Calculated properties

crystal, space group, functional, result
tetragonal AlF5Pb, I4/m, r2SCAN, "electrons per atom (filled shells, Pb 6s) 1.9; band centre from the valence band top (filled shells, Pb 6s) -3.78 eV; electrons per atom (filled shells, Pb 6p) 0.6; band centre from the valence band top (filled shells, Pb 6p) -3.08 eV; electrons per atom (filled shells, Al 3p) 0.5; band centre from the valence band top (filled shells, Al 3p) -3.98 eV"
SrCrTeO6, P-31c, r2SCAN, "electrons per atom (filled shells, Cr 3d) 3.9; band centre from the valence band top (filled shells, Cr 3d) -2.83 eV; electrons per atom (filled shells, Te 5s) 0.7; band centre from the valence band top (filled shells, Te 5s) -9.73 eV; electrons per atom (filled shells, Te 5p) 1.2; band centre from the valence band top (filled shells, Te 5p) -5.93 eV"
orthorhombic Cu5La2Pd5, Pmmm, r2SCAN, "electrons per atom (filled shells, Cu 3d) 9.7; band centre from the Fermi level (filled shells, Cu 3d) -2.75 eV"
monoclinic Ba3Sb4Zn2, C2/m, r2SCAN+rVV10, "electrons per atom (filled shells, Sb 5p) 4.5; band centre from the Fermi level (filled shells, Sb 5p) -2.10 eV"
monoclinic Au6Ba2BiPt, C2/m, r2SCAN, "electrons per atom (filled shells, Bi 6s) 1.9; band centre from the Fermi level (filled shells, Bi 6s) -11.06 eV; electrons per atom (filled shells, Bi 6p) 3.9; band centre from the Fermi level (filled shells, Bi 6p) -2.90 eV"
orthorhombic Pr(ClO3)3·2H2O, P212121, r2SCAN+rVV10, "electrons per atom (filled shells, Pr 5d) 1.1; band centre from the valence band top (filled shells, Pr 5d) -4.38 eV; electrons per atom (filled shells, H 1s) 0.4; band centre from the valence band top (filled shells, H 1s) -6.73 eV; electrons per atom (filled shells, Cl 3p) 2.4; band centre from the valence band top (filled shells, Cl 3p) -6.87 eV"
Cs2OsBrCl5, I4mm, r2SCAN+rVV10, "electrons per atom (filled shells, Cl 3p) 5.5; band centre from the valence band top (filled shells, Cl 3p) -3.32 eV"
Ti4Nb3In, P4/mmm, r2SCAN, "electrons per atom (filled shells, In 5p) 2.6; band centre from the Fermi level (filled shells, In 5p) -2.45 eV"
rhombohedral Cr3LuMg2S8, R-3m, r2SCAN, "electrons per atom (filled shells, Lu 5d) 1.9; electrons per atom (filled shells, Lu 4f) 14; band centre from the valence band top (filled shells, Lu 4f) -3.51 eV; electrons per atom (filled shells, Cr 3d) 4.6; band centre from the valence band top (filled shells, Cr 3d) -1.89 eV; electrons per atom (filled shells, S 3p) 4.9"
rhombohedral CaIn2O6Pb, R3, r2SCAN, "electrons per atom (filled shells, In 5p) 0.7; band centre from the valence band top (filled shells, In 5p) -2.49 eV; electrons per atom (filled shells, O 2p) 5.0; band centre from the valence band top (filled shells, O 2p) -1.51 eV"
Bi3CuS5, C2/m, r2SCAN, "electrons per atom (filled shells, Bi 6s) 2.0; band centre from the valence band top (filled shells, Bi 6s) -10.93 eV; electrons per atom (filled shells, Bi 6p) 2.2; electrons per atom (filled shells, Cu 3d) 9.7; band centre from the valence band top (filled shells, Cu 3d) -1.61 eV; electrons per atom (filled shells, S 3p) 4.7"
triclinic Cr2V5W2, P-1, r2SCAN, "electrons per atom (filled shells, V 3d) 3.9; band centre from the Fermi level (filled shells, V 3d) -1.44 eV; electrons per atom (filled shells, W 5d) 5.1; band centre from the Fermi level (filled shells, W 5d) -2.50 eV; electrons per atom (filled shells, Cr 3d) 5.1; band centre from the Fermi level (filled shells, Cr 3d) -1.81 eV"
C10H11N3OS, P-1, r2SCAN+rVV10, "electrons per atom (filled shells, C 2p) 2.7; band centre from the valence band top (filled shells, C 2p) -4.85 eV; electrons per atom (filled shells, H 1s) 0.7; band centre from the valence band top (filled shells, H 1s) -5.07 eV; electrons per atom (filled shells, O 2p) 3.9; band centre from the valence band top (filled shells, O 2p) -5.68 eV"
LiYbNb2O6F, I-4m2, r2SCAN, "electrons per atom (filled shells, O 2p) 4.9; band centre from the Fermi level (filled shells, O 2p) -5.41 eV; electrons per atom (filled shells, F 2p) 5.6; band centre from the Fermi level (filled shells, F 2p) -7.37 eV"
monoclinic AuCs2OZn, P21/m, r2SCAN+rVV10, "electrons per atom (filled shells, Cs 5p) 5.9; band centre from the Fermi level (filled shells, Cs 5p) -9.93 eV; electrons per atom (filled shells, Au 5d) 9.9; band centre from the Fermi level (filled shells, Au 5d) -4.42 eV; electrons per atom (filled shells, Zn 3d) 9.9; band centre from the Fermi level (filled shells, Zn 3d) -7.22 eV"
rhombohedral AsSiTe3, R-3, r2SCAN+rVV10, "electrons per atom (filled shells, Si 3p) 2.6; band centre from the valence band top (filled shells, Si 3p) -5.10 eV; electrons per atom (filled shells, As 4s) 2.0; band centre from the valence band top (filled shells, As 4s) -10.71 eV; electrons per atom (filled shells, As 4p) 2.9; band centre from the valence band top (filled shells, As 4p) -4.13 eV"
triclinic Co3Li4O7, P-1, r2SCAN+U, "electrons per atom (filled shells, Co 3d) 7.1; band centre from the valence band top (filled shells, Co 3d) -2.65 eV; electrons per atom (filled shells, O 2p) 5.1; band centre from the valence band top (filled shells, O 2p) -3.25 eV"
YbAl3, Pm-3m, r2SCAN, "electrons per atom (filled shells, Yb 5d) 2.7; band centre from the Fermi level (filled shells, Yb 5d) -2.82 eV; electrons per atom (filled shells, Yb 4f) 13.6; band centre from the Fermi level (filled shells, Yb 4f) -0.44 eV; electrons per atom (filled shells, Al 3p) 1.9; band centre from the Fermi level (filled shells, Al 3p) -2.99 eV"
trigonal F6PdRu, P-31c, r2SCAN, "electrons per atom (filled shells, Pd 4d) 8.3; band centre from the valence band top (filled shells, Pd 4d) -2.38 eV; electrons per atom (filled shells, Ru 4d) 5.6; band centre from the valence band top (filled shells, Ru 4d) -4.07 eV; electrons per atom (filled shells, F 2p) 5.5; band centre from the valence band top (filled shells, F 2p) -5.02 eV"
orthorhombic AsPtSi, Pbca, r2SCAN, "electrons per atom (filled shells, As 4p) 3.5; band centre from the valence band top (filled shells, As 4p) -3.53 eV"
orthorhombic Cd3Pb3Th2, Pmmm, r2SCAN, "electrons per atom (filled shells, Pb 6s) 1.6; band centre from the Fermi level (filled shells, Pb 6s) -8.77 eV; electrons per atom (filled shells, Pb 6p) 2.8; band centre from the Fermi level (filled shells, Pb 6p) -2.51 eV"
Ta2Cr4Al3C3, C2/c, r2SCAN, "electrons per atom (filled shells, C 2p) 3.2; band centre from the Fermi level (filled shells, C 2p) -5.04 eV"
tetragonal C2CeRh, P43, r2SCAN, "electrons per atom (filled shells, C 2p) 3.1; band centre from the Fermi level (filled shells, C 2p) -5.21 eV"
trigonal K3MoO8P2, P-3m1, r2SCAN+U, "electrons per atom (filled shells, K 3p) 6.0; band centre from the valence band top (filled shells, K 3p) -12.64 eV; electrons per atom (filled shells, Mo 4d) 4.0; band centre from the valence band top (filled shells, Mo 4d) -3.04 eV; electrons per atom (filled shells, P 3p) 1.1; band centre from the valence band top (filled shells, P 3p) -6.01 eV"
orthorhombic BaCdSb2Yb, Cmc21, r2SCAN+rVV10, "electrons per atom (filled shells, Ba 5p) 6.0; band centre from the Fermi level (filled shells, Ba 5p) -14.39 eV; electrons per atom (filled shells, Yb 5d) 1.9; electrons per atom (filled shells, Yb 4f) 13.9; band centre from the Fermi level (filled shells, Yb 4f) -0.17 eV; electrons per atom (filled shells, Cd 4d) 10"
orthorhombic Ce3InPdPt2Sn2, Amm2, r2SCAN, "electrons per atom (filled shells, Ce 5d) 2.2; band centre from the Fermi level (filled shells, Ce 5d) -2.65 eV; electrons per atom (filled shells, Ce 4f) 1.2; band centre from the Fermi level (filled shells, Ce 4f) -0.26 eV; electrons per atom (filled shells, Pd 4d) 9.2; band centre from the Fermi level (filled shells, Pd 4d) -3.54 eV"
trigonal AsCa2P, P3m1, r2SCAN+rVV10, "electrons per atom (filled shells, As 4s) 1.8; band centre from the valence band top (filled shells, As 4s) -10.43 eV; electrons per atom (filled shells, As 4p) 4.4; band centre from the valence band top (filled shells, As 4p) -2.28 eV; electrons per atom (filled shells, P 3p) 4.5; band centre from the valence band top (filled shells, P 3p) -2.39 eV"
orthorhombic Ir2La3Si2, Cmcm, r2SCAN, "electrons per atom (filled shells, La 5d) 2.2; band centre from the Fermi level (filled shells, La 5d) -2.33 eV; electrons per atom (filled shells, La 4f) 0.2; band centre from the Fermi level (filled shells, La 4f) -1.89 eV; electrons per atom (filled shells, Ir 5d) 8.0; band centre from the Fermi level (filled shells, Ir 5d) -2.82 eV"
tetragonal Br7Cr2Cs2Rb, I4/mmm, r2SCAN+U+rVV10, "electrons per atom (filled shells, Br 4p) 5.6; band centre from the Fermi level (filled shells, Br 4p) -3.32 eV"
hexagonal BiLa3Ni3, P63/m, r2SCAN, "electrons per atom (filled shells, La 5d) 2.2; band centre from the Fermi level (filled shells, La 5d) -1.88 eV; electrons per atom (filled shells, La 4f) 0.2; band centre from the Fermi level (filled shells, La 4f) -1.47 eV; electrons per atom (filled shells, Ni 3d) 8.8; band centre from the Fermi level (filled shells, Ni 3d) -1.87 eV"
tetragonal F8FrRe, P4/nmm, r2SCAN, "electrons per atom (filled shells, Re 5d) 3.4; band centre from the valence band top (filled shells, Re 5d) -5.36 eV; electrons per atom (filled shells, F 2p) 5.4; band centre from the valence band top (filled shells, F 2p) -2.14 eV"
MgRu6Ga5, Immm, r2SCAN, "electrons per atom (filled shells, Ru 4d) 7.5; band centre from the Fermi level (filled shells, Ru 4d) -2.02 eV; electrons per atom (filled shells, Ga 4s) 1.0; band centre from the Fermi level (filled shells, Ga 4s) -7.29 eV; electrons per atom (filled shells, Ga 4p) 2.1; band centre from the Fermi level (filled shells, Ga 4p) -3.70 eV"